Simulation summary

Within r2SCAN+rVV10, orthorhombic BaSr2Te3 in Immm, orthorhombic (remark: without LO-TO splitting) is found to have a highest optical phonon frequency at Γ of 128 cm⁻¹.
hexagonal CaMgIn in P63/mmc, hexagonal was studied in DFT (r2SCAN), where its reflectivity at 450 nm equals 45 %, its reflectivity at 550 nm equals 60 %, its reflectivity at 633 nm equals 65 % and its reflectivity at 650 nm equals 65 %.
TeO2 in C2 was studied in DFT (r2SCAN) (remark: signs depend on the cell's orientation), where its d14 coefficient equals -53.8 pC/N, its d16 coefficient equals -108 pC/N, its d21 coefficient equals -14.9 pC/N, its d22 coefficient equals -19.9 pC/N, its d23 coefficient equals -3.2 pC/N and its d25 coefficient equals -19.5 pC/N.
Na2RhO2F in P-3m1 was studied in DFT (r2SCAN), where its formation enthalpy equals -1.9 eV atom⁻¹.
monoclinic Ru4Al13 in C2/m, monoclinic was studied in DFT (r2SCAN), where its B/G ratio equals 1.63, its longitudinal wave speed c_L equals 7.32 km s⁻¹, its shear-wave speed c_s equals 4.25 km s⁻¹, its average sound velocity equals 4.72 km s⁻¹, its Debye temp. equals 565 K and its minimum phonon thermal conductivity equals 1.4 W m⁻¹ K⁻¹.
Within DFT (r2SCAN), kotoite (magnesium orthoborate) is found to have a wavenumber ν̃ of the most intense IR line of 1281 cm⁻¹, an intensity of the strongest IR band of 1888 km/mol, a sum of IR intensities of 7649 km/mol and a highest longitudinal-optic (LO) polar mode frequency of 1421 cm⁻¹.
A Ge_{Sn} center in monoclinic SnGeS3 in P21/c, monoclinic was studied in r2SCAN+rVV10 with HSE06 band edges, where its zero-phonon transition energy for electron capture by the q = -1 defect equals 1.18 eV, its lattice relaxation energy for electron capture by the -1 charge state equals 0.89 eV, its mean phonon energy ħω for electron capture at q = -1 equals 20 meV, its HR factor S, lower limit (e⁻ capture, charge state -1) equals 43.8 and its classical barrier height E_b for radiationless electron capture at defect charge -1 equals 0.02 eV.
Within hybrid DFT (HSE06), cubic RaSnO3 in Pm-3m, cubic (remark: doubtful) is found to have a hole effective mass (harmonic mean over directions) of 1.065 m₀.
Within r2SCAN+rVV10, monoclinic La4SnPSe2 in P2/m, monoclinic is found to have a density of states at the Fermi level of 0.32 per eV per atom.
Within DFT (r2SCAN), monoclinic Ga4SnO8 in C2/m, monoclinic (absolute temperature 600 K) is found to have a median velocity of phonons carrying heat along the worst-conducting direction of 2.5 km s⁻¹ and a median phonon lifetime (heat-carrying modes, minimum-κ direction) of 9.5 ps.
Within DFT (r2SCAN), orthorhombic Zn5S3SeTe in Imm2, orthorhombic is found to have a frequency of the lowest Γ-point optical mode (negative values denote imaginary frequencies) of 50.31 cm⁻¹, an average lattice thermal conductivity at room temperature of 12.20 W m⁻¹ K⁻¹ and a direction-averaged lattice contribution to the thermal conductivity at room temperature with every element isotopically pure of 12.74 W m⁻¹ K⁻¹.
The (0001) facet of rhombohedral zirconium diselenide in R-3m, rhombohedral (top layer Se, then Zr) was studied in r2SCAN+rVV10, where its cleavage energy E_cl equals 17.8 meV/Å² and its directionally averaged tensile surface stress equals -0.1 N/m.
monoclinic Sr2Ca2MnFe3O12 in Pm, monoclinic was studied in r2SCAN+U, where its total magnetic moment per atom equals 0.8 μB per atom.
Within DFT (r2SCAN), hexagonal ScMgCu in P-62m, hexagonal is found to have an interband contribution to ε_2 at 3 eV of 6.4 and an interband contribution to ε_2 at 5 eV of 6.1.
Within DFT (r2SCAN), monoclinic SrLaCuGaO5 in Cm, monoclinic is found to have a calculated minimum direct energy gap of 1.17 eV.
Within DFT (r2SCAN), URhSn in P-62m is found to have a principal EFG component V_zz at the Sn site of 9.28 ×10²¹ V/m² and an asymmetry parameter of the electric field gradient at Sn of 0.27.
monoclinic In5Sn in C2/m, monoclinic was studied in DFT (r2SCAN), where its reflectivity at 450 nm equals 88 %, its reflectivity at 550 nm equals 86 %, its reflectivity at 633 nm equals 85 % and its reflectivity at 650 nm equals 84 %.
The (10-10) surface of Mg3Y3Au2Ga in P-62m (19.7 Å film) was studied in MS-PBEl (remark: doubtful: it includes the strain energy of another functional's geometry), where its surface energy γ equals 1.3 J/m2.
Within DFT (r2SCAN), orthorhombic Mg5Au2In4 in Pbam, orthorhombic is found to have an average QTAIM atomic volume of Mg of 6.9 Å3, an average QTAIM atomic volume of Au of 32.9 Å3 and an average QTAIM atomic volume of In of 32.9 Å3.
Within r2SCAN+rVV10, orthorhombic SmSeCl in Pmmn, orthorhombic is found to have an electron effective mass along [100] of 0.63 m₀, an electron effective mass along the c axis of 0.95 m₀ and an effective mass of electrons along the crystallographic b axis of 1.0 m₀.
Within DFT (r2SCAN), monoclinic Ba2N2Br in C2/c, monoclinic (-0.8% [100] uniaxial strain) is found to have a frequency of the lowest Γ-point optical mode (negative values denote imaginary frequencies) of 58.86 cm⁻¹.
Within DFT (r2SCAN), cubic BaSrAuAs in F-43m, cubic is found to have a powder SHG coefficient of 34.9 pm/V, a maximum SHG coefficient d for parallel pump and harmonic polarizations of 47.7 pm/V, a refractive index n of 4.064 and a Miller coefficient of 0.009 pm/V.
Within r2SCAN+rVV10, tetragonal Ca3Cu2O4Br2 in I4/mmm, tetragonal is found to have a NN Cu–O separation of 1.92 angstrom, a NN Ca–O separation of 2.45 angstrom and a NN Cu–Br separation of 2.97 angstrom.
Within an optimally tuned hybrid (PBE-based), kesterite Ag2ZnGeS4 in I-4, tetragonal is found to have a tuned short-range Hartree–Fock exchange fraction of 27.3 % and a position variance ⟨r²⟩ − ⟨r⟩² of the tuning Wannier function of 2.21 Å².